DFT results

crystal  space group  case  functional  remark  result
CaPt2Si2  P4/nmm  -  DFT (r2SCAN)  -  N(EF) including spin-orbit coupling 0.42 per eV per atom; cohesive energy including spin-orbit coupling 5.34 eV per atom
fergusonite YNbO4  C2/c  -  DFT (r2SCAN)  -  magnetic moment 0.00 μB per atom
CrV3O8  P-1  -  r²SCAN+U  -  elastic shear modulus 59 GPa; Young's modulus of elasticity 158 GPa
MoTe2  P-6m2  Ta_{Mo}, site 2h at 1/3 2/3 0.32  r²SCAN+rVV10 with HSE06 band edges  -  no-phonon line energy for electron trapping by the defect in charge state 0 0.94 eV; Franck–Condon shift for electron capture at charge 0 0.03 eV; vertical emission energy for radiative electron capture by the 0 state 0.92 eV; photoluminescence linewidth at 300 K for recombination of a conduction-band electron with the defect in charge state 0 0.09 eV
AlB2-type MgB2  P6/mmm  (0001)-oriented surface  DFT (r2SCAN)  on (0001), N next to Mg, H to B  final-state energy for NH3 dissociation onto adjacent sites (r2SCAN) -2.35 eV
BaBi2S4  Cmcm  -  r²SCAN+rVV10  -  hole effective mass along the c axis 0.62 m_e; hole eff. mass (a direction) 0.77 m_e; effective mass of holes in the b direction 1.9 m_e
K3MgIn3Br8  R-3m  -  r²SCAN+rVV10  -  occupied Br 4p band center relative to the valence band maximum -2.26 eV
InAlSe2  I4/mcm  -  r²SCAN+SOC  The undoped crystal's own electrons and holes change the coefficient by 10 μV/K or more up to 10²¹ per cm³ at 300 K, up to 10²¹ at 600 K and up to 10²¹ at 900 K, and the second set's often at heavier doping and lower temperature too. Those values, of which some even have their sign reversed, hang on the overlap, and on giving electrons and holes the same relaxation time. r2SCAN can close a real gap. HSE06 gives these bands no gap  intrinsic Seebeck coefficient at 300 K -1 uV/K; intrinsic Seebeck coefficient at 600 K 0 uV/K; intrinsic Seebeck coefficient at 900 K 1 uV/K